- calcium beryllium nitride Ca2BeN2 (I4/mmm): r2SCAN meta-GGA unit cell volume (10 atoms) 144.2 Å³
- intermetallic YMnGa (Imma): r2SCAN meta-GGA volume of the unit cell (Z = 4) 234.8 Å³
- Na2AgIn3 (Cm): r2SCAN+rVV10 cell volume (12 atoms) 302.6 Å³
- ZnPtPd2 (P4/mmm): PET-OMAD-S (machine-learned potential) volume of the conventional unit cell 57.04 Å³, number of formula units Z 1, volume per atom 14.26 Å³
- ordered Ga0.5Al0.5P (R3m): r2SCAN meta-GGA unit cell volume (hexagonal axes, 12 atoms) 244.7 Å³
- scandium hafnium palladium silicide ScHfPd4Si2 (Amm2): r2SCAN+rVV10 conventional cell volume 250.9 Å³, number of formula units Z 2
- intermetallic ZrIr2Ga (I4/mmm): DFT (PBEsol) unit cell volume (8 atoms) 124.4 Å³
- Al2PCl (R-3m): DFT (PBEsol) unit cell volume (hexagonal axes) 226.5 Å³, number of atoms in the cell 12
- Hg2GeSiP4 (I-4): r2SCANh unit cell volume 345.6 Å³, number of atoms in the cell 16, volume per atom 21.60 Å³
- RaGa2Br6 (R3): r2SCAN+D3(BJ) unit cell volume (hexagonal axes, 27 atoms) 998.1 Å³
- double perovskite WMgBa2O6 (Fm-3m): PET-OMAD-S (machine-learned potential) conventional cell volume 528.4 Å³, number of atoms in the cell 40, volume per atom 13.21 Å³
- MgNi2O4 (Fd-3m): MACE-MPA-0 (machine-learned potential) volume of the unit cell 580.5 Å³, number of formula units Z 8